In experiments on ZrCl3 (phase not stated), the density is 3 g/cm³ (291 K). Within r2SCAN+rVV10, zirconium(III) chloride (ZrCl₃) (space group Immm) is found to have a mass per unit volume of 3.38 g/cm³, a formation energy with respect to competing phases of 64 meV atom⁻¹, a cohesive energy of 4.53 eV atom⁻¹ and a N(EF) of 0.46 per eV per atom.

Within r2SCAN, RbLaF₄ (space group I4₁/amd) is found to have a mass per unit volume of 4.59 g/cm³, a formation energy with respect to competing phases of 39 meV atom⁻¹ and a cohesive energy of 5.33 eV atom⁻¹.

Within PBE, NdPdCd₂ (space group Cmcm) is found to have a mass per unit volume of 8.56 g/cm³, a formation energy with respect to competing phases of -37 meV atom⁻¹ and a N(EF) of 0.47 per eV per atom.

CsAg₂BS₃ (space group Pmmn) was studied in r2SCAN, where its mass per unit volume equals 4.40 g/cm³, its formation energy with respect to competing phases equals 24 meV atom⁻¹ and its cohesive energy equals 3.69 eV atom⁻¹.

Within r2SCAN, LiCrVO₄ (space group Imma) is found to have a mass per unit volume of 4.15 g/cm³, a formation energy with respect to competing phases of 33 meV atom⁻¹ and a cohesive energy of 5.52 eV atom⁻¹.

Within r2SCAN+rVV10, Sc₂AlB₂ (space group P6₃/mmc) is found to have a mass per unit volume of 3.23 g/cm³, a formation energy with respect to competing phases of 109 meV atom⁻¹, a cohesive energy of 5.59 eV atom⁻¹ and a N(EF) of 0.67 per eV per atom.

LiScBe₂Si₂ (space group P-3m1) was studied in r2SCAN, where its mass per unit volume equals 2.59 g/cm³, its cohesive energy equals 4.12 eV atom⁻¹ and its N(EF) equals 0.20 per eV per atom.

In experiments on CuInGeS4 (tetragonal), the density is 4.02 g/cm³ (directly measured). Within r2SCAN+rVV10, CuInGeS₄ (space group I-4) is found to have a mass per unit volume of 4.24 g/cm³, a formation energy with respect to competing phases of 7 meV atom⁻¹ and a cohesive energy of 3.85 eV atom⁻¹.

Within r2SCAN, Y₂Be₂O₅ (space group Cc) is found to have a mass per unit volume of 4.99 g/cm³ and a cohesive energy of 6.74 eV atom⁻¹.

Measurements on MoAl12 (Im-3) find a density of 3.28 g/cm³ (pycnometric). Within r2SCAN, MoAl₁₂ (space group Im-3) is found to have a mass per unit volume of 3.26 g/cm³, a cohesive energy of 3.86 eV atom⁻¹ and a N(EF) of 0.27 per eV per atom.

cesium hexachloroselenate(IV) (Cs₂SeCl₆) (space group Fm-3m) was studied in r2SCAN+rVV10, where its mass per unit volume equals 3.48 g/cm³, its formation energy with respect to competing phases equals -120 meV atom⁻¹ and its cohesive energy equals 2.80 eV atom⁻¹.

Bi₂Th₃O₈I₂ (space group R-3m) was studied in r2SCAN+rVV10, where its mass per unit volume equals 8.84 g/cm³, its formation energy with respect to competing phases equals 61 meV atom⁻¹ and its cohesive energy equals 6.25 eV atom⁻¹.

Within r2SCAN, La₃Y₄Pd₂Ag₃ (space group P4/mmm) (nonmagnetic calculation) is found to have a mass per unit volume of 7.06 g/cm³ and a cohesive energy of 4.19 eV atom⁻¹.

LiPtZn₂ (space group Fm-3m) was studied in r2SCAN, where its mass per unit volume equals 10.06 g/cm³, its cohesive energy equals 3.14 eV atom⁻¹ and its N(EF) equals 0.29 per eV per atom.

Within PBE, FeSc(BO3)2 (space group R-3) is found to have a mass per unit volume of 3.71 g/cm³, a formation energy with respect to competing phases of 41 meV atom⁻¹ and a cohesive energy of 6.40 eV atom⁻¹.

Within r2SCAN+rVV10, NiTcO₃ (space group R32) is found to have a mass per unit volume of 6.62 g/cm³, a formation energy with respect to competing phases of 30 meV atom⁻¹ and a cohesive energy of 5.51 eV atom⁻¹.

Within r2SCAN, LuTl (space group Pm-3m) is found to have a mass per unit volume of 12.33 g/cm³, a cohesive energy of 3.51 eV atom⁻¹ and a N(EF) of 0.72 per eV per atom.

Within r2SCAN+rVV10, rhodium(III) oxide hydroxide (RhO(OH)) (space group Pmn2₁) is found to have a mass per unit volume of 6.93 g/cm³ and a cohesive energy of 4.53 eV atom⁻¹.

BaTi₂Se₄ (space group P-1) was studied in r2SCAN, where its mass per unit volume equals 4.91 g/cm³, its formation energy with respect to competing phases equals 29 meV atom⁻¹, its cohesive energy equals 4.71 eV atom⁻¹ and its N(EF) equals 0.25 per eV per atom.

In experiments on Li2BeSiO4 (liberite, Pc), the density is 2.69 g/cm³ (measured specific gravity). Within r2SCAN, lithium beryllium silicate (Li₂BeSiO₄) (space group C222₁) is found to have a mass per unit volume of 2.65 g/cm³, a formation energy with respect to competing phases of 7 meV atom⁻¹ and a cohesive energy of 5.70 eV atom⁻¹.

Measurements on SiSe2 (phase not stated) find a density of 3.665 g/cm³ and a cohesive energy of 3.61 eV per atom (heats of formation). Within r2SCAN, SiSe2 (space group R3) is found to have a mass per unit volume of 3.52 g/cm³, a formation energy with respect to competing phases of 36 meV atom⁻¹ and a cohesive energy of 3.73 eV atom⁻¹.

ZrTiN (space group Imma) was studied in r2SCAN, where its mass per unit volume equals 5.83 g/cm³, its cohesive energy equals 6.47 eV atom⁻¹ and its N(EF) equals 0.487 per eV per atom.

As measured, BiCl3 (Pna21) has a density of 4.75 g/cm³ (given as specific gravity). Within r2SCAN+D4, bismuth(III) chloride (BiCl₃) (space group P2₁/m) is found to have a mass per unit volume of 4.38 g/cm³ and a formation energy with respect to competing phases of 38 meV atom⁻¹.

Within PBE, LaErSeS₂ (space group Pnma) is found to have a mass per unit volume of 4.95 g/cm³ and a formation energy with respect to competing phases of 41 meV atom⁻¹.

Within r2SCAN+rVV10, CsHg2GaS4 (space group I-42m) is found to have a mass per unit volume of 5.93 g/cm³, a formation energy with respect to competing phases of 127 meV atom⁻¹ and a cohesive energy of 2.84 eV atom⁻¹.

Within r2SCAN+U, Cr₂O₃F (space group Pmc2₁) is found to have a mass per unit volume of 4.41 g/cm³ and a N(EF) of 0.062 per eV per atom.

Zr₆TcSb₂ (space group P-62m) was studied in r2SCAN, where its mass per unit volume equals 7.51 g/cm³, its cohesive energy equals 5.64 eV atom⁻¹ and its N(EF) equals 0.867 per eV per atom.

Be₄O(SO₄)₃ (space group F-43c) was studied in r2SCAN+rVV10, where its mass per unit volume equals 1.95 g/cm³, its formation energy with respect to competing phases equals 48 meV atom⁻¹ and its cohesive energy equals 5.16 eV atom⁻¹.

Within r2SCAN, Sr₂Fe₃O₆I (space group Fmm2) is found to have a mass per unit volume of 4.06 g/cm³, a formation energy with respect to competing phases of 28 meV atom⁻¹ and a cohesive energy of 5.10 eV atom⁻¹.

Within r2SCAN, YScCuZn (space group P4/nmm) is found to have a mass per unit volume of 5.56 g/cm³, a formation energy with respect to competing phases of 20 meV atom⁻¹, a cohesive energy of 3.68 eV atom⁻¹ and a N(EF) of 0.80 per eV per atom.

Within r2SCAN+rVV10, InSnGeTe (space group R-3m) is found to have a mass per unit volume of 5.62 g/cm³, a formation energy with respect to competing phases of 14 meV atom⁻¹ and a cohesive energy of 3.38 eV atom⁻¹.

Within r2SCAN, MnThSe3 (space group Cmcm) is found to have a mass per unit volume of 7.17 g/cm³, a formation energy with respect to competing phases of 7 meV atom⁻¹ and a cohesive energy of 4.94 eV atom⁻¹.